Calculated properties

With DFT (PBEsol), we obtain for Cd3InAlO6 (R3m) a volume of the unit cell (hexagonal axes, 33 atoms) of 465.1 Å³.
Calculations on Ga3AlIn2N6 (P31m) with GFN1-xTB (tight binding) yield a volume of the unit cell of 169.0 Å³ and a number of atoms in the cell of 12.
With DFT (PBE), we obtain for TaNbAs2O10 (P4mm) a volume of the unit cell (14 atoms) of 187.5 Å³ and a volume per atom of 13.39 Å³.
Calculations on BaGe2O5 (C2/c) with r2SCAN meta-GGA yield a volume of the unit cell (32 atoms) of 414.5 Å³.